Computed values

LiCuCoF₆ (Pc) by r²SCAN+U -> unit cell volume (18 atoms) 191.3 Å³
In2Sb2SeTe5 (Cm) by LDA -> unit cell volume 589.3 Å³, number of formula units Z 2